Simulation summary

MACE-MPA-0 (machine-learned potential) run on Ti5Cr in Cmmm, no. 65 finished: energy of formation = 0.03 eV/atom
r²SCAN run on Zr2MoAu in P4/mmm, no. 123 finished: density of states within about 0.2 eV of the Fermi level = 0.751 states/eV per atom, mean Fermi velocity = 4.120 10⁵ m/s, Drude plasma energy (mean over directions) = 4.678 eV, Drude plasma energy (in the basal plane) = 4.531 eV, Drude plasma energy (along c) = 4.959 eV, resistivity times mean free path, ρλ (mean over directions) = 11.06 10⁻¹⁶ Ω m²
r²SCAN run on ScPt5Zn4 in P4/mmm finished: volume = 14.7 Å³/atom
r2SCAN with HSE06 band edges run on Ba4Ga2O7 in P21/c, Ba vacancy, site 4e at 0.25 0.55 0.79, in the growth that favours it most finished: formation energy with Fermi level in mid gap = 0.36 eV
r²SCAN run on Mg2PtAg in Fm-3m, no. 225 finished: plasma energy = 7.8 eV, root mean square Fermi speed = 1.13 ×10⁶ m/s, coupling weighted logarithmic mean phonon energy = 11 meV, coupling weighted root mean square phonon energy = 17 meV, lambda times mean square phonon energy = 71 meV², phonon energy below which half of lambda lies = 9.7 meV
r²SCAN run on CaTe3O8 in C2/c, no. 15, T/K = 300 finished: cubic forces at classical thermal displacements percent of harmonic = 13, four phonon percent of heat carrying phonons scattering = 5, tunnelling percent of conductivity = 10
r2SCAN with HSE06 band edges run on ordered Mg0.75Zn0.25O in Pmmm, no. 47, V_Mg defect, site 1a: 0 0 0 (remark: further charges may be stable) finished: unpaired electrons (charge -1) = 1, unpaired electrons (charge -2) = 0.00
GGA-PBEsol run on orthorhombic barium silicide, uniaxially strained by -3% along [010] finished: lowest optical phonon at the zone centre (negative if imaginary) = 54.06 cm⁻¹